Calculated properties

DFT-PBEsol predicts that Cr2AlB2 MAB phase has a volume of the unit cell (10 atoms) of 92.41 Å³. PET-OMat-S (machine-learned potential) gives tetragonal Al-Pb compound Al4Pb (I4/m, tetragonal) a volume of the unit cell (10 atoms) of 204.5 Å³ and a volume per atom of 20.45 Å³. r2SCAN+rVV10 predicts that orthorhombic lanthanum copper oxide has a volume of the unit cell of 376.6 Å³ and a number of atoms in the cell of 28. SevenNet-l3i5 (machine-learned potential) gives monoclinic thallium iron selenide TlFeSe2 (C2/m, monoclinic) (remark: not the ground state; doubtful: it relaxed to a cell whose proportions differ from the given one's by over 8%) a volume of the unit cell (Z = 4) of 431.5 Å³. DFT-r2SCAN gives Y2Ni3Si (R-3m) a volume of the unit cell (hexagonal axes) of 278.1 Å³, a number of formula units Z of 3 and a volume per atom of 15.45 Å³. PET-MAD-S 1.6+D3(BJ) (machine-learned potential) gives monoclinic francium indium sulfide FrInS2 (C2/c, monoclinic) a volume of the unit cell (16 atoms) of 561.3 Å³. r2SCAN+rVV10 gives C12H22N4O10 (P-1) a volume of the unit cell of 402.2 Å³ and a number of formula units Z of 1. DFT-r2SCAN predicts that orthorhombic mercury cadmium telluride HgCd2Te3 (Pmn21, orthorhombic) has a volume of the unit cell (12 atoms) of 424.0 Å³.